r²SCAN gives Ag diffusing interstitially in bixbyite Y2O3 (1+ charge state) a 3D migration barrier of 0.47 eV. CCSD(T) embedded in RPA+ gives Ga diffusion via vacancies in β-Ga2O3 (3- charge state) (remark: not checked against measurements) a migration energy for a single jump over the second-shortest distance (3.11 Å) of 2.47 eV.